Compound  Symmetry  Case  Functional  Remark  top zone-centre optical mode [cm^-1]
SnV$_{3}$CGe$_{3}$  P3m1  at the lattice parameters of SnSi$_{3}$CGe$_{3}$  GGA-PBEsol  without LO-TO splitting  692
Bi$_{3}$Al$_{5}$O$_{12}$  Ia$\bar{3}$d  -  r²SCAN  without LO-TO splitting  820
K2NaInI4  P2/m  +1.5% uniaxial strain along [010]  GGA-PBEsol  without LO-TO splitting  130
In$_{3}$AlAs$_{4}$  P3m1  (0001) biaxial strain, ε = +1.5%  PET-OMAD-S (machine-learned potential)  without LO-TO splitting  334